Crystal & Symmetry & Method & Clamped-ion dielectric permittivity ε(∞) & Ionic dielectric constant & Index of refraction & Linear birefringence & sub-gap reflectivity R & Electronic contribution to the polarizability [Å³ per formula unit] \\
\hline
RbBa$_2$(N$_3$)$_5$ & P2/c & r2SCAN & 2.95 & 4.94 & 1.72 & 0.119 & 0.070 & 27.1 \\